According to vdW-DF2, MgBa$_2$ in I4/mmm (remark: without LO-TO splitting) has an ω$_{max}$(Γ) of 140 cm⁻¹. According to GGA-PBEsol, Al$_3$Cu$_2$PdZr$_2$Sc in Amm2 (remark: without LO-TO splitting) has an ω$_{max}$(Γ) of 348 cm⁻¹. According to MACE-MPA-0 (machine-learned potential), CsHO in Cmc21 (remark: without LO-TO splitting) has an ω$_{max}$(Γ) of 3572 cm⁻¹. At the r2SCAN+rVV10 level, Ba$_4$SiP$_4$ in P$\bar{4}$3n (remark: without LO-TO splitting) shows an ω$_{max}$(Γ) of 416 cm⁻¹. At the r²SCAN level, Mg$_2$Ge$_2$P$_3$Sb in C2 (remark: without LO-TO splitting) shows an ω$_{max}$(Γ) of 375 cm⁻¹. At the HSE level, SnHgLi$_2$SeTe$_3$ in Cm (+2.4% axial strain in the [010] direction) (remark: without LO-TO splitting) shows an ω$_{max}$(Γ) of 341 cm⁻¹. According to rVV10, MnF$_2$Cl$_2$ in P2/c (at a pressure of 4.5 GPa) (remark: without LO-TO splitting) has an ω$_{max}$(Γ) of 555 cm⁻¹. At the GGA-PBEsol level, Sr$_2$BaAs$_2$ in P$\bar{3}$m1 (remark: without LO-TO splitting) shows an ω$_{max}$(Γ) of 156 cm⁻¹. According to r2SCAN+U, W$_2$CrAlO$_8$ in P2/c (remark: without LO-TO splitting) has an ω$_{max}$(Γ) of 839 cm⁻¹. According to r2SCAN+U+rVV10, VBr$_3$ in P$\bar{1}$ (remark: without LO-TO splitting) has an ω$_{max}$(Γ) of 300 cm⁻¹. At the MACE-MPA-0 (machine-learned potential) level, MoCrW$_2$ in P4/mmm (remark: without LO-TO splitting) shows an ω$_{max}$(Γ) of 283 cm⁻¹. At the r2SCAN+U level, CeVO3 in P21/c (remark: without LO-TO splitting) shows an ω$_{max}$(Γ) of 676 cm⁻¹. At the PET-MAD-S 1.6 (machine-learned potential) level, Cu$_2$SrSiSe$_2$Te$_2$ in C2 (keeping the BaCu$_2$SiSe$_2$Te$_2$ lattice) (remark: without LO-TO splitting) shows an ω$_{max}$(Γ) of 400 cm⁻¹. According to r²SCAN, AgSb$_2$F$_{11}$ in I4/mcm (remark: has imaginary modes; without LO-TO splitting) has an ω$_{max}$(Γ) of 711 cm⁻¹. At the SevenNet-l3i5 (machine-learned potential) level, Y$_3$AsS$_2$ in Immm (remark: without LO-TO splitting) shows an ω$_{max}$(Γ) of 259 cm⁻¹. At the PET-OMat-S (machine-learned potential) level, Co10FeCu in Cm (remark: without LO-TO splitting) shows an ω$_{max}$(Γ) of 290 cm⁻¹.